First-principles data

When CuS (copper monosulfide) (#131) is calculated with DFT-PBEsol, the unit cell volume (Z = 2) is 69.75 Å³ and the volume per atom is 17.44 Å³.